r²SCAN run on tetragonal Rh1 Zn3 (space group I4/mmm) finished: Rh-site Vzz = -0.90 ×10²¹ V/m², rhodium electric field gradient (EFG) asymmetry parameter = 0.00
r²SCAN run on monoclinic Ag5 Ba2 S6 Yb1 (space group C2/m) finished: Ba-site Vzz = 1.54 ×10²¹ V/m², barium electric field gradient (EFG) asymmetry parameter = 0.77, magnitude of CQ(Ba) = 8.81 MHz, highest ν_NQR(Ba) = 4.82 MHz